Crystal	Space group	Theory	Result
anhydrite (CaSO₄)	-	DFT (r2SCAN)	Frohlich mass (hole) 4.8 m_e; Frohlich mass (electron) 0.53 m_e
AgYO₂	P6₃/mmc, No. 194	DFT (r2SCAN)	Frohlich mass (electron) 0.67 m_e
Mg₅CaS₆	C2/m, No. 12	DFT (r2SCAN)	Frohlich mass (hole) 1.1 m_e; Frohlich mass (electron) 0.45 m_e
beta-TiAl₂O₅	Cmcm, No. 63	DFT (r2SCAN)	Frohlich mass (hole) 1.2 m_e; Frohlich mass (electron) 3.0 m_e
Sc₂GeTe₄	C2/m, No. 12	DFT (r2SCAN)	Frohlich mass (hole) 0.65 m_e; Frohlich mass (electron) 0.37 m_e
ZnBaO₂	P3₁21, No. 152	DFT (r2SCAN)	Frohlich mass (hole) 3.3 m_e; Frohlich mass (electron) 0.39 m_e
Mg2SnSiP4	I-4	DFT (r2SCAN)	Frohlich mass (hole) 0.83 m_e; Frohlich mass (electron) 0.48 m_e
CdCN₂	R3̄m, No. 166	DFT (r2SCAN)	Frohlich mass (hole) 0.99 m_e; Frohlich mass (electron) 0.66 m_e